BaAs2P [C2/m] by HISS => unit cell volume 429.0 Å³, number of formula units Z 4
Au4Ni [I4/mmm] by DFT (PBEsol) => unit-cell volume (Z = 2) 156.4 Å³
Mg15Hf48GeN16 [Fmm2] by DFT (PBEsol) => unit cell volume (Z = 4) 5536 Å³
In5B2PSb6 [R3m] by DFT (PBEsol) => volume of the conventional unit cell (hexagonal axes, Z = 3) 1185 Å³
In2STe2 [Imm2] by TPSS => volume of the conventional unit cell 347.1 Å³, number of atoms in the cell 10
C8H10O4 [P2_1/c] by r2SCAN+rVV10 => cell volume 375.3 Å³, number of formula units Z 2
Hf4TaC5 [R-3m] by DFT (PBEsol) => volume of the conventional unit cell (hexagonal axes) 358.7 Å³, number of formula units Z 3
NbMo2Ru [Ama2] by DFT (PBEsol) => conventional cell volume (Z = 4) 247.9 Å³